Computed values

When lanthanum scandium tantalum oxide (La2ScTaO7) (space group Cmmm, no. 65) is calculated with r²SCAN, the volume of the unit cell is 313.7 Å³ and the number of formula units Z is 2. When Sb2AsTe (space group R-3m) is calculated with GGA-PBEsol, the cell volume V (hexagonal axes) is 322.5 Å³ and the number of formula units Z is 3.